DFT results

Fe$_{2}$Mg$_{8}$O$_{11}$ (space group #164)
functional: DFT-r2SCAN
magnetisation with spins free to turn: 0.00 T
net moment per magnetic atom with spins free to turn: 0.00 μB